Pb4SnS3Se2 in I4/mmm, #139; HSE; calculated minimum direct band gap 0.504 eV; optical transition energy (median) 3.058 eV
Ga5N2P3 in Imm2; PET-OMAD-S (machine-learned potential); polycrystalline shear modulus in the Voigt-Reuss-Hill approximation 57.68 GPa; VRH Young's modulus 145.7 GPa; isotropic Poisson ratio (VRH) 0.263; empirical Vickers hardness estimate 8.709 GPa; polycrystalline longitudinal elastic wave velocity v_l 6.086 km/s; shear sound speed (polycrystalline) 3.452 km/s
Y2Ti2SiO9 in C2/m, #12; r²SCAN (remark: has imaginary modes); highest longitudinal-optic (LO) polar mode frequency 1135 cm^-1
MnIn2F8 in C2/m, #12, at a temperature of 300 K; r2SCAN+U; median speed of the phonons responsible for heat conduction along the easiest heat-flow direction 2.1 km/s; median relaxation time τ of the heat carriers in the direction of maximum thermal conductivity 2.8 ps
α-Ti, migration of the Ti vacancy, path: the easiest; r2SCAN on a learned potential's paths; activation barrier for hopping 0.59 eV
SrLaAuSi3 in Fmmm, #69; r²SCAN; bare Drude plasma energy 2.89 eV; minimum unscreened ħω_p over polarizations 2.60 eV; ħω of the lowest plasmon 13.29 eV; absorptance averaged over the solar spectrum in the opaque limit 55 %; luminous transmittance T_lum for a 10 nm thin film 27 %; spectral width of the indefinite-permittivity range 0.00 eV
CrVO3 in R3c, #161; r2SCAN+DMFT at 600 K; proportion of states on the magnetic ions at that gap's poorer edge 80 %
BaMg2Ga4 in Immm, #71; r²SCAN; shortest Ga–Ga bond length 2.51 Å; Mg–Ga nearest-neighbor distance 2.72 Å; Ba–Ga nearest-neighbor distance 3.40 Å
ScGaN2 in R-3m; HSE; calculated energy band gap 2.62 eV
Sc2Cu3Au in P4mm, #99; r²SCAN; N(E_F) 0.34 per eV per atom
famatinite (Cu3SbS4), Na-for-Cu substitution (site 1 of 2), 1 in every 12 substituted; LDA; near-Fermi-level density of states (DOS, window half-width ≈ 0.4 eV) 0.252 states/eV per atom
BaYAgTeSe2 in Cmcm, #63, negative charge carriers (e⁻); r2SCAN + spin-orbit coupling; Seebeck coefficient at 600 K and a carrier concentration of 1e+18 cm⁻³ -571 μV K⁻¹; Seebeck coefficient at 600 K and a carrier concentration of 1e+19 cm⁻³ -374 μV K⁻¹; Seebeck coefficient at 600 K and a carrier concentration of 1e+20 cm⁻³ -185 μV K⁻¹; Seebeck coefficient at 600 K and a carrier concentration of 1e+21 cm⁻³ -55 μV K⁻¹
CuV(PO4)2 in P21/m, #11; r2SCAN and HSE06; clamped-ion dielectric permittivity ε(∞) 3.68; ionic part of the relative permittivity 6.06; index of refraction (n) 1.92; double refraction 0.145; electronic zero-frequency reflectivity R(0) 0.099; electronic contribution to the polarizability 15.2 Å³ per formula unit
amorphous La15.7Hf13.3Zr11.3O34.1N25.7; r2SCAN+rVV10 (remark: a learned potential made the glass); amorphous limit of thermal conductivity (Cahill–Pohl) at 300 K 0.80 W m-1 K-1; Cahill-Pohl minimum thermal conductivity at high temperature 0.87 W m-1 K-1; speed of sound (longitudinal) 4.69 km/s; transverse elastic wave velocity 2.45 km/s
Sr3UN4 in P2/c, #13; r2SCAN shifted to the HSE06 gap; calculated absorption edge offset above E_g 0.19 eV; direct optical absorption onset E_onset at 10 μm⁻¹ 3.17 eV; absorption coefficient at 589 nm from direct transitions 0.00 per μm; ideal solar conversion efficiency of a 0.5 micron thick PV cell without phonon-assisted absorption 7.0 %
Mg6AlBi in Amm2; r²SCAN; unsigned quadrupole coupling constant (QCC) of Bi 185 MHz; highest pure quadrupole resonance frequency of bismuth 28.8 MHz
Y4NS3 in Cmmm, #65; r²SCAN; elastic modulus c11 189 GPa; elastic modulus c12 41.7 GPa; elastic modulus c13 88.3 GPa; elastic modulus c22 236 GPa; elastic modulus c23 34.3 GPa; elastic modulus c33 202 GPa
NiAs-type TiSe in P63/mmc, #194, +2% (11-20) biaxial strain; LDA; near-Fermi-level density of states (DOS, window half-width ≈ 0.2 eV) 0.625 states/eV per atom; strain-induced change in total energy 9.913 meV/atom; mean biaxial stress (tension positive) 5.050 GPa
ScMn2 in Cmcm, (110) surface; r²SCAN; surface energy 1.57 J/m^2
ordered Mg0.5Cd0.5Se in Pna21, #33, carriers: electrons; full matrix elements in PBEsol, on HSE06's bands; μ_n computed using full matrix elements 340 cm² V⁻¹ s⁻¹
Ca2Cu3ZnAs4 in P-4m2, #115; r²SCAN; reflectance at 450 nm 44 %; reflectance at 550 nm 43 %; reflectance at 633 nm 38 %; reflectance at 650 nm 37 %
Sc2CoSi2 in C2/m, #12, (010) surface plane, t_film = 3.9 Å; LDA; work function 3.64 eV
Ba3CdTa2O9 in P-3m1, #164, Ba vacancy defect, Wyckoff position 2d (1/3, 2/3, 0.34); r2SCAN with HSE06 band edges (remark: further charges may be stable); zero-phonon transition energy for electron capture by the q = -1 defect 4.09 eV; lattice reorganization energy λ (e⁻ capture, initial q = -1) 1.40 eV; average phonon energy for electron capture in charge state -1 50 meV; Huang–Rhys factor S (lower bound, electron capture, q = -1) 28.2; classical barrier for nonradiative electron capture in the -1 charge state 1.29 eV; vertical emission energy for radiative electron capture by the -1 state 2.69 eV
Na(O2)4 in R-3m, #166; r²SCAN; elastic modulus c11 21.6 GPa; elastic modulus c12 8.0 GPa; elastic modulus c13 9.3 GPa; elastic modulus c33 27.5 GPa; elastic modulus c44 8.8 GPa; elastic modulus c14 3.0 GPa
Ti3SnO in Pm-3m, #221; r²SCAN; theoretical density 6.21 g/cm3; decomposition energy ΔE_d (compound minus competing phases) 92 meV/atom; cohesive energy 5.30 eV per atom; total density of states (TDOS) at E_F 0.74 per eV per atom
NaRuSi in P4/nmm; r²SCAN; magnetization M 0.00 Bohr magnetons per atom
Mo2Cr4Ge3C3 in C2/c, #15; r²SCAN; Mo 4d contribution to N(E_F) in states per eV per Mo atom 0.87; Cr 3d contribution to N(E_F) in states per eV per Cr atom 0.91; Ge 4s contribution to N(E_F) in states per eV per Ge atom 0.031; Ge 4p contribution to N(E_F) in states per eV per Ge atom 0.24; C 2p contribution to N(E_F) in states per eV per C atom 0.12
LaZr2F11 in Ibam, #72; r²SCAN; mean force-constant self-term for La 218 N/m; mean force-constant self-term for Zr 467 N/m; mean force-constant self-term for F 115 N/m
SrPb5Br12 in C2/m, #12; r2SCAN+rVV10; V_zz(Sr) 2.19 ×10²¹ V/m²; Sr-site field-gradient asymmetry parameter 0.00; unsigned quadrupole coupling constant (QCC) of Sr 16.1 MHz; highest pure quadrupole resonance frequency of strontium 2.69 MHz
Cs4U(SCN)8 in P4/n, #85; r2SCAN+rVV10; calculated energy band gap 1.01 eV
Ag5Te2Se2 in C2/m, #12; r2SCAN+rVV10; N(E_F) 0.32 per eV per atom
Mg3In3Sn2 in Pmmm, #47, Sn-119 Mossbauer data; r²SCAN; δ_IS (Sn, rel. to CaSnO3 or SnO2) 2.47 mm/s; tin quadrupole splitting Δ -0.93 mm/s; V_zz(Sn) 9.93 ×10²¹ V/m²; Sn-site field-gradient asymmetry parameter 0.91